Calculated properties

| compound | symmetry | functional | result |
|---|---|---|---|
| AlCoNi₂C | P4/mmm, #123 | r²SCAN | cell volume (Z = 1) 52.01 Å³ |
| Ti₂Ag | I4/mmm, #139 | PET-OMAD-S (machine-learned potential) | cell volume (Z = 2) 99.16 Å³; volume per atom 16.53 Å³ |